First-principles data

Within r2SCAN+SOC, p-type carriers in AuCa2N (space group Cmcm) (remark: The undoped crystal's own electrons and holes change the coefficient by 10 μV/K or more up to 10²⁰ per cm³ at 300 K, up to 10²⁰ at 600 K and up to 10²¹ at 900 K, and the second set's often at heavier doping and lower temperature too. Those values, of which some even have their sign reversed, hang on the overlap, and on giving electrons and holes the same relaxation time. r2SCAN can close a real gap. HSE06 gives these bands no gap) is found to have a Seebeck coefficient (1e+18 cm⁻³ doping, 900 K) of -16 μV K⁻¹, a Seebeck coefficient (1e+19 cm⁻³ doping, 900 K) of -14 μV K⁻¹ and a Seebeck coefficient (1e+21 cm⁻³ doping, 900 K) of 35 μV K⁻¹. Si on O's site in cubic Sc2O3 (space group Ia-3) was studied in r2SCAN with HSE06 band edges (remark: further charges may be stable), where its E(-/2-) - E_VBM equals 4.85 eV and its E_CBM - E(-/2-) equals 0.84 eV. CdPu2O8 (space group C2/m) was studied in r²SCAN, where its energy above the convex hull equals 153 meV atom⁻¹, its cohesive energy of the solid equals 4.79 eV/atom, its density ρ equals 7.37 g/cc and its formation energy with SOC equals -2.119 eV/atom. ordered W0.75Mo0.25Si2 (space group Cmmm) (+1.2% biaxial strain in the (010) plane) was studied in PET-MAD-S 1.6 (machine-learned potential), where its E(ε) − E(0) equals 5.468 meV atom⁻¹ and its half-trace of the in-plane stress tensor (compression negative) equals 5.249 GPa. PbCa3Se4 (space group Cmmm) was studied in r2SCAN shifted to the HSE06 gap+SOC, where its refractive index for 589 nm light polarised parallel to the a-axis equals 2.84, its n (E ∥ b, λ = 589 nm) equals 2.80 and its refractive index along the c axis at 589 nm equals 2.85. Ca3Si4 (space group Immm) was studied in r²SCAN, where its V/N equals 22 Å³ per atom. TaBSe (space group R-3m) was studied in r2SCAN+rVV10, where its DOS at the Fermi level (SOC included) equals 0.17 per eV per atom. Na3InP2O8 (space group C2/m) was studied in r²SCAN, where its modulus of rigidity (G) equals 44.7 GPa, its Young's modulus E equals 113 GPa, its Poisson's ratio σ equals 0.27, its density ρ equals 3.74 g/cc, its bulk modulus equals 80.4 GPa and its universal anisotropy equals 0.60. Within r2SCAN with HSE06 band edges, a Dy-for-Ba substitution in Ba8Al10O41B12 (space group P-1) (site 2i at 0.3 0.93 0.85) is found to have a number of unpaired spins in the +1 charge state (4f electrons not counted) of 0.00, a number of unpaired spins in the 0 charge state (4f electrons not counted) of 1 and a number of unpaired spins in the -1 charge state (4f electrons not counted) of 0.00. Mn4Co7As6 (space group Im-3m) was studied in r²SCAN, where its minimum Co–As interatomic distance equals 2.38 Å and its minimum Mn–Co interatomic distance equals 2.72 Å. Within WC, delta-Al3Ni2 (space group P-3m1) is found to have a near-Fermi-level density of states (DOS, window half-width ≈ 0.2 eV) of 0.260 states/eV per atom. Within HSE, AcPr2Tl3S6 (space group C2/m) (remark: 4f levels left out) is found to have a calculated E_g^dir of 2.86 eV, a calculated energy gap including spin-orbit interaction of 2.37 eV and a calculated minimum direct band gap with spin-orbit coupling of 2.73 eV. A Mg-for-Ho substitution in ZnHoCsTe3 (space group Cmcm) (in the growth that favours it most) was studied in r2SCAN+rVV10 with HSE06 band edges (remark: further charges may be stable), where its E_form at the VBM (q = +1) equals 0.94 eV, its E_form at the VBM (q = 0) equals 0.62 eV and its E_form at the VBM (q = -1) equals 0.90 eV. TaS5 (space group P21/m) was studied in r2SCAN+SOC (remark: The undoped crystal's own electrons and holes change the coefficient by 10 μV/K or more up to 10²¹ per cm³ at 300 K, up to 10²¹ at 600 K and up to 10²¹ at 900 K, and the second set's often at heavier doping and lower temperature too. Those values, of which some even have their sign reversed, hang on the overlap, and on giving electrons and holes the same relaxation time. r2SCAN can close a real gap. HSE06 gives these bands no gap), where its intrinsic thermopower along the third most conductive direction at room temperature equals 0 μV K⁻¹ and its intrinsic thermopower along the third most conductive direction at 900 K equals -20 μV K⁻¹. Within r2SCAN+D3(BJ)-ATM, Na2H11PO8 (space group Pmn21) (-1.5% uniaxial strain along [100]) is found to have an E(ε) − E(0) of 0.286 meV atom⁻¹ and a uniaxial normal stress (compression negative) of -0.659 GPa. GaMg3N (space group Pm-3m) was studied in HSE, where its formation enthalpy equals -0.4 eV/atom. Within HSE, C3H5N2NaO4S (space group P21/c) is found to have a calculated band gap of 6.3 eV. Within r²SCAN, EuRb2P4O12 (space group I-4) is found to have an energy above the convex hull of 5 meV atom⁻¹, a cohesive energy of the solid of 5.28 eV/atom and a density ρ of 3.58 g/cc. Within r²SCAN, NdLiP4N8 (space group Pnma) (at 300 K) is found to have a median mean free path of heat-carrying phonons of 92 nm, a median group velocity v_g of the heat carriers of 3.9 km s⁻¹ and a median heat-carrier lifetime of 23 ps. Within r²SCAN, Nb3HfC2As2 (space group P3m1) is found to have a ⟨q_Bader⟩(Hf) of 1.80 e, a ⟨q_Bader⟩(Nb) of 1.50 e, a ⟨q_Bader⟩(C) of -1.95 e and a ⟨q_Bader⟩(As) of -1.19 e. Within r2SCAN+rVV10, ZnNa4P2 (space group R-3m) is found to have an energy above the convex hull of 19 meV atom⁻¹, a cohesive energy of the solid of 2.39 eV/atom and a density ρ of 2.12 g/cc. Pt3NiTa6 (space group Amm2) (-1.5% biaxial strain in the (100) plane) was studied in r²SCAN, where its V/N equals 16 Å³ per atom. an In0.125Ga0.875Sb/In0.1875Al0.4375Ga0.375Sb heterostructure (substrate: GaSb(001)) was studied in HSE06+SOC, where its E_c(In0.1875Al0.4375Ga0.375Sb) - E_c(In0.125Ga0.875Sb) equals 0.435 eV, its E_v(In0.125Ga0.875Sb) - E_v(In0.1875Al0.4375Ga0.375Sb) equals 0.171 eV, its calculated bandgap of In0.125Ga0.875Sb equals 0.453 eV and its calculated bandgap of In0.1875Al0.4375Ga0.375Sb equals 1.06 eV. Within SevenNet-0 (machine-learned potential), Al2Sr3O6 (space group I4/mmm) is found to have a V/N of 13 Å³ per atom. Mn13Si2 (space group P-1) was studied in r²SCAN, where its density ρ equals 6.50 g/cc. CrNa2PN4 (space group I-4) was studied in r²SCAN, where its spontaneous magnetization equals 0.12 T and its spin polarization at E_F equals 100 %. Within r²SCAN, Al4AuPt5Ca2 (space group Cmmm) is found to have a lowest optical phonon frequency at Γ (imaginary shown as negative) of 25.87 1/cm. Ba2Sc2Bi2S (space group I4/mmm) was studied in r2SCAN+rVV10, where its plasma frequency ω_p equals 2.03 eV, its √⟨v_F²⟩ equals 2.32 ×10⁵ m/s, its product of resistivity and mean free path equals 32.5 ×10⁻¹⁶ Ω m², its lowest Drude plasma frequency equals 1.51 eV, its ħω_p (max) equals 2.24 eV and its best-axis ρλ equals 27.7 ×10⁻¹⁶ Ω m². Within r2SCAN+SOC, holes in γ-P3N5 (space group Imm2) is found to have a Seebeck coefficient (1e+18 cm⁻³ doping, 900 K) of 768 μV K⁻¹, a Seebeck coefficient (1e+19 cm⁻³ doping, 900 K) of 570 μV K⁻¹, a Seebeck coefficient (1e+20 cm⁻³ doping, 900 K) of 372 μV K⁻¹ and a Seebeck coefficient (1e+21 cm⁻³ doping, 900 K) of 179 μV K⁻¹. Within r²SCAN, β-PbCsBr3 (-3% uniaxial strain along [001]) (remark: doubtful: the result may have an error that comes from the set-up or the analysis) is found to have a conduction-band effective mass of 0.26 mₑ. NbTe4Br (space group C2/c) was studied in r2SCAN+rVV10, where its formation enthalpy equals -0.4 eV/atom. The (001) surface of Cs2Nb5O8 (space group P4/mmm) was studied in r²SCAN, where its γ_surf equals 0.3 J m-2.